{"compound": "AgNiTi4", "space_group": "P4/mmm", "method": "MACE-MPA-0 (machine-learned potential)", "cell volume V [Å³]": 96.01, "number of formula units Z": 1, "volume per atom [Å³]": 16.00}
{"compound": "Al7P4Sb3", "space_group": "R3m", "method": "HISS", "cell volume V (hexagonal axes, Z = 3) [Å³]": 999.5}
{"compound": "AgAsSeO6", "space_group": "P312", "method": "DFT (r2SCAN)", "cell volume V (9 atoms) [Å³]": 108.0}
{"compound": "Cu3Hg2S3Te2", "space_group": "R3m", "method": "DFT (r2SCAN)", "cell volume V (hexagonal axes, 30 atoms) [Å³]": 690.7}
{"compound": "Ga2La4O9 cuspidine", "method": "DFT (r2SCAN)", "cell volume V (Z = 4) [Å³]": 980.4}
{"compound": "Ga3CuY", "space_group": "I-4m2", "method": "DFT (r2SCAN)", "cell volume V [Å³]": 175.2, "number of atoms in the cell": 10}
{"compound": "omega-Ti", "method": "GFN1-xTB (tight binding)", "cell volume V [Å³]": 54.64, "number of atoms in the cell": 3}
{"compound": "KNaCl2", "space_group": "Imma", "method": "DFT (r2SCAN)", "cell volume V (32 atoms) [Å³]": 860.8}
{"compound": "ZnGaN2", "space_group": "R-3m", "method": "DFT (r2SCAN)", "cell volume V (hexagonal axes, 24 atoms) [Å³]": 289.0}
{"compound": "La3Tl2KSe6", "space_group": "P-3m1", "method": "DFT (r2SCAN)", "cell volume V [Å³]": 389.0, "number of formula units Z": 1, "volume per atom [Å³]": 32.42}
{"compound": "Cr4Nb2C3", "space_group": "P2_1/m", "method": "DFT (r2SCAN)", "cell volume V [Å³]": 420.5, "number of formula units Z": 4, "volume per atom [Å³]": 11.68}
{"compound": "BiLi2F5", "space_group": "I4/m", "method": "AM05", "cell volume V (Z = 2) [Å³]": 260.0}